DFT results

compound	symmetry	functional	result
lanthanum chromium carbide (La<sub>2</sub>CrC<sub>2</sub>)	P4<sub>2</sub>/mnm	DFT (r2SCAN)	distance to the convex hull 137 meV/atom; cohesive energy 5.41 eV/atom; density of states at the Fermi level 0.26 per eV per atom; γ<sub>band</sub> 3.10 mJ/(mol K²); crystal density 6.90 g/cm^3
V<sub>6</sub>PtAl intermetallic	Pm-3	DFT (r2SCAN)	distance to the convex hull 37 meV/atom; cohesive energy 5.02 eV/atom; density of states at the Fermi level 1.04 per eV per atom; γ<sub>band</sub> 19.68 mJ/(mol K²); crystal density 8.04 g/cm^3; SOC-corrected formation energy -0.368 eV/atom
Rh<sub>2</sub>CuZn<sub>3</sub> intermetallic	Cmmm	DFT (r2SCAN)	distance to the convex hull 0.0 meV/atom; cohesive energy 3.60 eV/atom; density of states at the Fermi level 0.17 per eV per atom; γ<sub>band</sub> 2.34 mJ/(mol K²); crystal density 9.86 g/cm^3
Ba3Pd2Ga2	Immm	DFT (r2SCAN)	distance to the convex hull 48 meV/atom; cohesive energy 3.43 eV/atom; density of states at the Fermi level 0.49 per eV per atom; γ<sub>band</sub> 8.12 mJ/(mol K²); crystal density 6.04 g/cm^3
strontium iridium palladium antimonide (Sr<sub>2</sub>Ir<sub>3</sub>PdSb<sub>4</sub>)	P-4m2	DFT (r2SCAN)	distance to the convex hull 17 meV/atom; cohesive energy 4.58 eV/atom; density of states at the Fermi level 0.49 per eV per atom; γ<sub>band</sub> 11.4 mJ/(mol K²); crystal density 9.94 g/cm^3; SOC-corrected formation energy -0.641 eV/atom
Sc<sub>2</sub>AgGa<sub>9</sub> intermetallic	P4/mmm	DFT (r2SCAN)	distance to the convex hull 76 meV/atom; cohesive energy 3.31 eV/atom; density of states at the Fermi level 0.35 per eV per atom; γ<sub>band</sub> 10.0 mJ/(mol K²); crystal density 6.67 g/cm^3
Mg<sub>2</sub>Pd<sub>5</sub>Cu intermetallic	Pbam	DFT (r2SCAN)	distance to the convex hull 14 meV/atom; cohesive energy 3.94 eV/atom; density of states at the Fermi level 0.45 per eV per atom; γ<sub>band</sub> 8.56 mJ/(mol K²); crystal density 9.06 g/cm^3
MgNi<sub>4</sub>Al<sub>3</sub> intermetallic	R-3m	DFT (r2SCAN)	distance to the convex hull 12 meV/atom; cohesive energy 4.43 eV/atom; density of states at the Fermi level 0.45 per eV per atom; γ<sub>band</sub> 8.40 mJ/(mol K²); crystal density 5.81 g/cm^3
K5Pu3O12	P-62m	r2SCAN+U	distance to the convex hull 15 meV/atom; density of states at the Fermi level 0.04 per eV per atom; γ<sub>band</sub> 2.2 mJ/(mol K²); crystal density 5.44 g/cm^3; DOS(E<sub>F</sub>) (with SOC) 0.05 per eV per atom
strontium rhodium germanide (Sr<sub>3</sub>Rh<sub>4</sub>Ge<sub>4</sub>)	I-43m	DFT (r2SCAN)	distance to the convex hull 11 meV/atom; cohesive energy 4.67 eV/atom; density of states at the Fermi level 0.42 per eV per atom; γ<sub>band</sub> 10.9 mJ/(mol K²); crystal density 7.00 g/cm^3
lanthanum platinum boride (La<sub>2</sub>Pt<sub>8</sub>B)	Amm2	DFT (r2SCAN)	distance to the convex hull 0.0 meV/atom; cohesive energy 6.32 eV/atom; density of states at the Fermi level 0.31 per eV per atom; γ<sub>band</sub> 8.1 mJ/(mol K²); crystal density 15.55 g/cm^3; SOC-corrected formation energy -0.873 eV/atom
Ti<sub>6</sub>NiIn<sub>2</sub> intermetallic	P-62m	DFT (r2SCAN)	distance to the convex hull 37 meV/atom; cohesive energy 4.39 eV/atom; density of states at the Fermi level 0.61 per eV per atom; γ<sub>band</sub> 12.96 mJ/(mol K²); crystal density 5.98 g/cm^3
Sr<sub>2</sub>GaAl<sub>2</sub> intermetallic	C2/m	DFT (r2SCAN)	distance to the convex hull 49 meV/atom; cohesive energy 3.07 eV/atom; density of states at the Fermi level 0.49 per eV per atom; γ<sub>band</sub> 5.70 mJ/(mol K²); crystal density 3.40 g/cm^3
Cu4MnS4	I-42m	DFT (r2SCAN)	distance to the convex hull 16 meV/atom; cohesive energy 3.85 eV/atom; density of states at the Fermi level 0.37 per eV per atom; γ<sub>band</sub> 7.92 mJ/(mol K²); crystal density 4.79 g/cm^3
calcium gold zinc phosphide (Ca<sub>3</sub>Au<sub>2</sub>Zn<sub>2</sub>P<sub>4</sub>)	P-3m1	DFT (r2SCAN)	distance to the convex hull 21 meV/atom; cohesive energy 3.61 eV/atom; density of states at the Fermi level 0.07 per eV per atom; γ<sub>band</sub> 1.6 mJ/(mol K²); crystal density 5.74 g/cm^3; SOC-corrected formation energy -0.927 eV/atom
Sc3Cu9Ga2	Immm	DFT (r2SCAN)	distance to the convex hull 80 meV/atom; cohesive energy 4.00 eV/atom; density of states at the Fermi level 0.47 per eV per atom; γ<sub>band</sub> 15.5 mJ/(mol K²); crystal density 6.90 g/cm^3